CdTe<sub>2</sub> (cadmium telluride) in Pbca, #61 (temperature: 600, bands: hse06, carriers: electrons, doping: 19) was studied in strained cells' stresses (r2SCAN+rVV10), where its longitudinal elastic stiffness given to AMSET equals 62 GPa. RbSb (rubidium antimonide) in P2<sub>1</sub>2<sub>1</sub>2<sub>1</sub>, #19 was studied in strained cells' stresses (r2SCAN), where its longitudinal elastic stiffness given to AMSET equals 20 GPa. Within strained cells' stresses (r2SCAN), copper aluminum telluride (CuAlTe<sub>2</sub>) in I-42d, #122 (temperature: 900, bands: hse06, carriers: electrons, doping: 19) is found to have a longitudinal elastic stiffness given to AMSET of 92 GPa. Zn<sub>5</sub>In<sub>2</sub>Te<sub>8</sub> (zinc indium telluride) in I-4m2, #119 was studied in strained cells' stresses (r2SCAN+rVV10), where its longitudinal elastic stiffness given to AMSET equals 70 GPa.